{"compound": "Ba2MgBi2", "space_group": "Ibam, no. 72", "method": "r2SCAN shifted to the HSE06 gap+SOC", "refractive index n (λ → ∞)": 3.29, "ε_inf": 10.9, "optical constant n at 589 nm": 3.51, "long-wavelength birefringence": 0.168, "birefringence value (Δn) at λ = 589 nm": 0.364, "direct-transition absorption onset at α = 1 × 10⁴ cm⁻¹ [eV]": 0.98}
{"compound": "ScSeAt", "space_group": "Pmmn, no. 59", "method": "r2SCAN+rVV10 shifted to the HSE06 gap", "refractive index n (λ → ∞)": 2.60, "ε_inf": 6.74, "optical constant n at 589 nm": 2.98, "long-wavelength birefringence": 0.174, "birefringence value (Δn) at λ = 589 nm": 0.328, "direct-transition absorption onset at α = 1 × 10⁴ cm⁻¹ [eV]": 2.30}
{"compound": "BaBeO2", "space_group": "P3_121, no. 152", "method": "r2SCAN shifted to the HSE06 gap", "refractive index n (λ → ∞)": 1.84, "ε_inf": 3.39, "optical constant n at 589 nm": 1.86, "long-wavelength birefringence": 0.027, "birefringence value (Δn) at λ = 589 nm": 0.029, "Abbe number Vd": 51}
{"compound": "Ca3Sn2", "space_group": "P4_32_12, no. 96", "method": "r2SCAN shifted to the HSE06 gap", "refractive index n (λ → ∞)": 4.58, "ε_inf": 21.0, "optical constant n at 589 nm": 3.58, "long-wavelength birefringence": 0.017, "birefringence value (Δn) at λ = 589 nm": 0.609, "direct-transition absorption onset at α = 1 × 10⁴ cm⁻¹ [eV]": 0.81}
{"compound": "Ca2CoNpO6", "space_group": "P2_1/c, no. 14", "method": "r2SCAN+U shifted to the HSE06 gap", "refractive index n (λ → ∞)": 2.17, "ε_inf": 4.71, "optical constant n at 589 nm": 2.26, "long-wavelength birefringence": 0.022, "birefringence value (Δn) at λ = 589 nm": 0.025, "Abbe number Vd": 15}
{"compound": "RbCdNiCl6", "space_group": "C2, no. 5", "method": "r2SCAN+U+rVV10 shifted to the HSE06 gap", "refractive index n (λ → ∞)": 1.96, "ε_inf": 3.86, "optical constant n at 589 nm": 1.73, "long-wavelength birefringence": 0.410, "birefringence value (Δn) at λ = 589 nm": 0.431, "direct-transition absorption onset at α = 1 × 10⁴ cm⁻¹ [eV]": 1.57}
{"compound": "(NH4)2Zn2P6O18·8H2O", "space_group": "P-1, no. 2", "method": "r2SCAN+rVV10 shifted to the HSE06 gap", "refractive index n (λ → ∞)": 1.53, "ε_inf": 2.34, "optical constant n at 589 nm": 1.54, "long-wavelength birefringence": 0.037, "birefringence value (Δn) at λ = 589 nm": 0.038, "Abbe number Vd": 85}
{"compound": "CsKO", "space_group": "R3m, no. 160", "method": "r2SCAN+rVV10 shifted to the HSE06 gap", "refractive index n (λ → ∞)": 1.88, "ε_inf": 3.52, "optical constant n at 589 nm": 1.97, "long-wavelength birefringence": 0.014, "birefringence value (Δn) at λ = 589 nm": 0.023, "direct-transition absorption onset at α = 1 × 10⁴ cm⁻¹ [eV]": 3.15}
{"compound": "Cs2NbSBr5", "space_group": "I4mm, no. 107", "method": "r2SCAN+rVV10 shifted to the HSE06 gap", "refractive index n (λ → ∞)": 2.07, "ε_inf": 4.28, "optical constant n at 589 nm": 2.21, "long-wavelength birefringence": 0.090, "birefringence value (Δn) at λ = 589 nm": 0.094, "direct-transition absorption onset at α = 1 × 10⁴ cm⁻¹ [eV]": 2.77}
{"compound": "Na2GaBS4", "space_group": "I-4, no. 82", "method": "r2SCAN shifted to the HSE06 gap", "refractive index n (λ → ∞)": 2.17, "ε_inf": 4.71, "optical constant n at 589 nm": 2.25, "long-wavelength birefringence": 0.061, "birefringence value (Δn) at λ = 589 nm": 0.061, "Abbe number Vd": 20}
{"compound": "Fe17O18", "space_group": "P-1, no. 2", "method": "r2SCAN+U shifted to the HSE06 gap", "refractive index n (λ → ∞)": 2.25, "ε_inf": 5.08, "optical constant n at 589 nm": 2.09, "long-wavelength birefringence": 0.108, "birefringence value (Δn) at λ = 589 nm": 0.890, "direct-transition absorption onset at α = 1 × 10⁴ cm⁻¹ [eV]": 1.94}
{"compound": "Na4CoTeO6", "space_group": "P2/c, no. 13", "method": "r2SCAN+U shifted to the HSE06 gap", "refractive index n (λ → ∞)": 1.77, "ε_inf": 3.13, "optical constant n at 589 nm": 1.80, "long-wavelength birefringence": 0.050, "birefringence value (Δn) at λ = 589 nm": 0.057, "Abbe number Vd": 33}
{"compound": "BaPbSiS4", "space_group": "P2_1/m, no. 11", "method": "r2SCAN+rVV10 shifted to the HSE06 gap", "refractive index n (λ → ∞)": 2.44, "ε_inf": 5.96, "optical constant n at 589 nm": 2.58, "long-wavelength birefringence": 0.077, "birefringence value (Δn) at λ = 589 nm": 0.084, "Abbe number Vd": 14}
{"compound": "Fr2GeTe3O12", "space_group": "R-3m, no. 166", "method": "r2SCAN shifted to the HSE06 gap", "refractive index n (λ → ∞)": 1.93, "ε_inf": 3.74, "optical constant n at 589 nm": 1.99, "long-wavelength birefringence": 0.040, "birefringence value (Δn) at λ = 589 nm": 0.040, "direct-transition absorption onset at α = 1 × 10⁴ cm⁻¹ [eV]": 2.97}
{"compound": "YAsTe", "space_group": "Pnma, no. 62", "method": "r2SCAN+rVV10 shifted to the HSE06 gap", "refractive index n (λ → ∞)": 4.14, "ε_inf": 17.2, "optical constant n at 589 nm": 4.43, "long-wavelength birefringence": 0.605, "birefringence value (Δn) at λ = 589 nm": 1.107, "direct-transition absorption onset at α = 1 × 10⁴ cm⁻¹ [eV]": 0.63}
{"compound": "CsLi2SbI6", "space_group": "R-3", "method": "r2SCAN+rVV10 shifted to the HSE06 gap", "refractive index n (λ → ∞)": 2.13, "ε_inf": 4.52, "optical constant n at 589 nm": 2.30, "long-wavelength birefringence": 0.063, "birefringence value (Δn) at λ = 589 nm": 0.098, "Abbe number Vd": 7.4}